Computed values

* CaPO3 [P2_1/c, #14]: HSE06 electronic contribution to the dielectric constant 2.48, refractive index n 1.57, optical anisotropy Δn 0.086, reflectance in the transparent region below the gap 0.050, electronic polarizability 6.05 Å³ per formula unit
* V2CoNiSi2 [P-4m2, #115], +0.5% biaxial strain in the (001) plane: AM05 near-Fermi-level density of states (DOS, window half-width ≈ 0.2 eV) 1.078 states/eV per atom, maximum spin magnetic moment on a single atom 0.001 μ_B